| formula | symmetry | system | functional | remark | result |
|---|---|---|---|---|---|
| CrGeOS | Amm2, #38 | - | DFT-HSE06 | - | calculated band gap 0.0 eV |
| CrW3(PO4)6 | P1, #1 | - | DFT-HSE06 | - | sizes of the largest moments within atomic spheres (Cr) 2.44 μB; sizes of the largest moments within atomic spheres (W) 0.43 μB |
| K4CrO5 | I4, #79 | - | r2SCAN shifted to the HSE06 gap | - | calculated onset above band gap 0.38 eV; onset of direct absorption at 10 per μm 3.46 eV; direct absorption at 589 nm 0.00 per μm; efficiency of an ideal solar cell 0.5 μm thick by direct absorption 2.5 % |
| C2H3CuN4 | P21/c | - | r2SCAN+rVV10 | - | field gradient Vzz (Cu) 17.8 ×10²¹ V/m²; field gradient's asymmetry (Cu) 0.07; quadrupole coupling size (Cu) 94.8 MHz; highest NQR line (Cu) 47.4 MHz |
| La2AgAu3In4 | P-4m2, #115 | - | DFT-r2SCAN | - | plasma frequency 4.67 eV; rms Fermi velocity 6.07 ×10⁵ m/s; resistivity times mean free path 14.8 ×10⁻¹⁶ Ω m²; lowest plasma frequency 4.15 eV; highest plasma frequency 4.91 eV; resistivity times mean free path along best axis 13.1 ×10⁻¹⁶ Ω m² |
| L10 FePt | P4/mmm, #123 | isolated Sn solute atom | DFT-r2SCAN | it replaces Fe; with a chemical potential of -0.43 eV for the replaced atom | heat of solution from its element -0.39 eV |
| Ca6Ag2Sn7 | C2/m, #12 | - | DFT-r2SCAN | - | mean Bader charge (Ca) 1.38 e; mean Bader charge (Ag) -0.69 e; mean Bader charge (Sn) -0.99 e |
| FeGa2S4 | P-3m1, #164 | - | r2SCAN+rVV10 | - | bulk over shear modulus 1.76; longitudinal sound speed 4.42 km/s; transverse sound speed 2.51 km/s; mean sound speed 2.79 km/s; Debye temperature 306 K; minimum lattice thermal conductivity 0.71 W/(m K) |
| TiWB3 | Cmcm | - | DFT-r2SCAN | - | volume 9 Å³ per atom |
| CaZn2 | P6_3/mmc, #194 | isolated Al solute atom | DFT-r2SCAN | it replaces Zn | heat of solution at saturation 0.01 eV; change of volume 2.6 Å³ per solute atom |
| Ba2Ni3O8 | C2/m, #12 | calculated at 300 K | r2SCAN+U | - | frequency below which heat is carried (50%) 65 cm-1; frequency below which heat is carried (90%) 251 cm-1 |
| ordered LiTa0.25Nb0.75O3 | R3, #146 | calculated at 300 K | DFT-r2SCAN | - | median free path (heat carriers) 21 nm; median speed (heat carriers) 3.5 km/s; median lifetime (heat carriers) 5.1 ps |
| Cs2Pu3Br8 | C2/m, #12 | - | DFT-HSE06 | - | calculated least direct gap 0.44 eV |
| C10H14Cl4N4Zn | C2/c, #15 | - | r2SCAN+rVV10 | - | electron mass (at 18° from a) 5.1 m_e; electron mass (along b) 6.0 m_e; electron mass (at 18° from the normal to the ab plane) 9.9 m_e |
| Rb2NaRhCl6 | P-3m1, #164 | - | r2SCAN+rVV10 | - | distance to the next valence band 0.00 eV |
| C4H12N2O10P2V2 | P2_1/c, #14 | - | r2SCAN+U+rVV10 | - | electron density of states mass 23 m_e; effective density of conduction states at 300 K 2.7e+21 per cm³; distance to the next conduction band of its spin 0.00 eV; hole mass 10 m_e; hole mass within layers 6.9 m_e; hole density of states mass 11 m_e |
| NH4BPO4F | P2_13, #198 | (110) face, outermost layer H, subsurface H, half a plane of N2O2, 3 H and NH2BPO2F, from the bulk band edges | DFT-HSE06 | - | surface ionization energy 8.8 eV |
| Ti3SnO8 | Immm, #71 | (010) face, outermost layer 2 O, subsurface Ti3SnO4, from the bulk band edges | DFT-HSE06 | - | surface electron affinity 5.2 eV |
| CaCu2Ga3 | P6/mmm | - | DFT-r2SCAN | - | interband ε2 (3 eV) 13; interband ε2 (5 eV) 8.7 |
| FrTbCdSe3 | Cmcm, #63 | - | r2SCAN+rVV10 | - | volume 32 Å³ per atom |
| CaVRh2 | P4/mmm, #123 | - | r2SCAN + spin-orbit coupling | - | spin magnetisation 0.14 T |
| TlCu(SeO4)(OH) | P2_1/m, #11 | - | r2SCAN+rVV10 | - | net magnetic moment 0.0 μB per atom |
| EuAgSeF | P4/nmm, #129 | uniaxial strain ∥ [110]: +3%, transverse dimensions constant | PET-OMat-S (machine-learned potential) | - | lowest optical phonon at the zone centre (negative if imaginary) 31.47 cm⁻¹ |
| Fe5Ni3 | Cmmm | - | r2SCAN+DMFT at 600 K with a fixed double counting | - | magnetic ions' share of the states at the poorer edge of the gap by DMFT, taken as 0 if there is no gap or a wide band sets it 0.00 % |
| ordered Cd0.9375Zn0.0625SeS | P1, #1 | - | DFT-r2SCAN | - | formation energy -0.5 eV per atom |
| CsTl2FeF6 | P2_1/c, #14 | - | r2SCAN+U | - | formation energy -2.5 eV per atom |
| ordered LaGa0.5Al0.5O3 | C2/m, #12 | free holes | HSE06 + spin-orbit coupling | - | Seebeck coefficient at 900 K (doping 1e+18 per cm³) 868 μV/K; Seebeck coefficient at 900 K (doping 1e+19 per cm³) 670 μV/K; Seebeck coefficient at 900 K (doping 1e+20 per cm³) 472 μV/K; Seebeck coefficient at 900 K (doping 1e+21 per cm³) 275 μV/K |
| Zr2PtBe2 | P4/mbm, #127 | - | DFT-r2SCAN | - | mean interband ε2 from 800 to 2500 nm 31 |
| ordered PtSe0.5S0.5 | P-4m2, #115 | calculated at 300 K | DFT-r2SCAN | - | lattice thermal conductivity (a) 51 W/(m K); lattice thermal conductivity (b) 51 W/(m K); lattice thermal conductivity (c) 43 W/(m K) |
| Ba2Ag5GaAl4 | Amm2 | - | DFT-r2SCAN | - | resistivity times mean free path along worst axis 31.7 ×10⁻¹⁶ Ω m² |
| Tl3TiBr6 | P21/c | - | r2SCAN+U+rVV10 | - | calculated band gap 1.6 eV |
| YRh2B | Cmcm | - | DFT-r2SCAN | - | formation energy -0.8 eV per atom |